Computed values

Crystal & Symmetry & Functional & Result \\
\hline
tetragonal Bi2CuO4 (copper bismuth oxide) & #139 & r2SCAN+U & Bi 6s orbital occupancy per atom 1.8; DOS-weighted average of E − E_VBM over occupied Bi 6s states -8.38 eV; Bi 6p orbital occupancy per atom 1.3; DOS-weighted average of E − E_VBM over occupied Bi 6p states -3.91 eV; Cu 3d orbital occupancy per atom 9.3; DOS-weighted average of E − E_VBM over occupied Cu 3d states -4.10 eV \\
monoclinic Dy(H2PO2)3 & #12 & r2SCAN+rVV10 & Dy 5d orbital occupancy per atom 1.2; DOS-weighted average of E − E_VBM over occupied Dy 5d states -3.33 eV; H 1s orbital occupancy per atom 1.0; DOS-weighted average of E − E_VBM over occupied H 1s states -3.94 eV; P 3p orbital occupancy per atom 1.9; DOS-weighted average of E − E_VBM over occupied P 3p states -4.83 eV \\
orthorhombic Fe2Pt & #62 & r2SCAN & Fe 3d orbital occupancy per atom 6.6; occupied Fe 3d band centre relative to EF -3.01 eV; Pt 5d orbital occupancy per atom 9.1; occupied Pt 5d band centre relative to EF -3.93 eV \\
tetragonal Ti5CrRu4 & #123 & r2SCAN & Ti 3d orbital occupancy per atom 2.8; occupied Ti 3d band centre relative to EF -2.33 eV; Cr 3d orbital occupancy per atom 5.1; occupied Cr 3d band centre relative to EF -1.61 eV; Ru 4d orbital occupancy per atom 7.4; occupied Ru 4d band centre relative to EF -2.87 eV \\